Calculated properties

r²SCAN gives Y4O4S3 (Amm2) a ratio of bulk to shear moduli (K/G) of 2.06, a longitudinal sound velocity of 6.04 km/s, a transverse elastic wave velocity vt of 3.28 km/s, a Debye sound velocity vD of 3.66 km/s, a θ_Debye of 424 K and a minimum lattice thermal conductivity of 1.1 W/(m·K).
r²SCAN gives MnNbY2Si2 (P-4m2) (remark: metallic, and in good metals electrons carry most of the heat) a ratio of bulk to shear moduli (K/G) of 1.68, a longitudinal sound velocity of 5.67 km/s, a transverse elastic wave velocity vt of 3.26 km/s, a Debye sound velocity vD of 3.62 km/s, a θ_Debye of 397 K and a minimum lattice thermal conductivity of 0.92 W/(m·K).
r²SCAN gives Y4As2PS (P2/m) (remark: metallic, and in good metals electrons carry most of the heat) a ratio of bulk to shear moduli (K/G) of 1.43, a longitudinal sound velocity of 5.79 km/s, a transverse elastic wave velocity vt of 3.48 km/s, a Debye sound velocity vD of 3.85 km/s, a θ_Debye of 401 K and a minimum lattice thermal conductivity of 0.87 W/(m·K).
r²SCAN gives Al8O5(BO4)(BO3)3 (C2/m) a ratio of bulk to shear moduli (K/G) of 1.68, a longitudinal sound velocity of 9.80 km/s, a transverse elastic wave velocity vt of 5.65 km/s, a Debye sound velocity vD of 6.27 km/s, a θ_Debye of 860 K and a minimum lattice thermal conductivity of 2.5 W/(m·K).
r²SCAN gives TaCoRhZn (F-43m) (remark: metallic, and in good metals electrons carry most of the heat) a ratio of bulk to shear moduli (K/G) of 2.60, a longitudinal sound velocity of 5.15 km/s, a transverse elastic wave velocity vt of 2.60 km/s, a Debye sound velocity vD of 2.91 km/s, a θ_Debye of 361 K and a minimum lattice thermal conductivity of 1.0 W/(m·K).
r²SCAN gives PtRh2V3 (P4/mmm) (remark: metallic, and in good metals electrons carry most of the heat) a ratio of bulk to shear moduli (K/G) of 2.15, a longitudinal sound velocity of 5.80 km/s, a transverse elastic wave velocity vt of 3.11 km/s, a Debye sound velocity vD of 3.47 km/s, a θ_Debye of 432 K and a minimum lattice thermal conductivity of 1.2 W/(m·K).
r²SCAN gives CoMg3Y (P2_1/m) (remark: metallic, and in good metals electrons carry most of the heat) a ratio of bulk to shear moduli (K/G) of 2.56, a longitudinal sound velocity of 4.50 km/s, a transverse elastic wave velocity vt of 2.28 km/s, a Debye sound velocity vD of 2.56 km/s, a θ_Debye of 274 K and a minimum lattice thermal conductivity of 0.65 W/(m·K).
r²SCAN predicts that IrLaP (P2_13) (remark: metallic, and in good metals electrons carry most of the heat) has a ratio of bulk to shear moduli (K/G) of 4.22, a longitudinal sound velocity of 4.31 km/s, a transverse elastic wave velocity vt of 1.83 km/s, a Debye sound velocity vD of 2.07 km/s, a θ_Debye of 223 K and a minimum lattice thermal conductivity of 0.58 W/(m·K).
r²SCAN predicts that ZrNiRhAu (Pmmm) (remark: metallic, and in good metals electrons carry most of the heat) has a ratio of bulk to shear moduli (K/G) of 2.20, a longitudinal sound velocity of 5.09 km/s, a transverse elastic wave velocity vt of 2.71 km/s, a Debye sound velocity vD of 3.02 km/s, a θ_Debye of 363 K and a minimum lattice thermal conductivity of 0.95 W/(m·K).
r²SCAN predicts that Y2Pd3AuSi4 (P-4m2) (remark: metallic, and in good metals electrons carry most of the heat) has a ratio of bulk to shear moduli (K/G) of 2.40, a longitudinal sound velocity of 5.28 km/s, a transverse elastic wave velocity vt of 2.73 km/s, a Debye sound velocity vD of 3.06 km/s, a θ_Debye of 352 K and a minimum lattice thermal conductivity of 0.89 W/(m·K).
r²SCAN gives ScZnGa (P63mc) (remark: metallic, and in good metals electrons carry most of the heat) a ratio of bulk to shear moduli (K/G) of 1.24, a longitudinal sound velocity of 5.74 km/s, a transverse elastic wave velocity vt of 3.58 km/s, a Debye sound velocity vD of 3.95 km/s, a θ_Debye of 454 K and a minimum lattice thermal conductivity of 1.1 W/(m·K).
r²SCAN gives GaRh12B6 (Im-3) (remark: metallic, and in good metals electrons carry most of the heat) a ratio of bulk to shear moduli (K/G) of 3.25, a longitudinal sound velocity of 5.63 km/s, a transverse elastic wave velocity vt of 2.63 km/s, a Debye sound velocity vD of 2.96 km/s, a θ_Debye of 391 K and a minimum lattice thermal conductivity of 1.2 W/(m·K).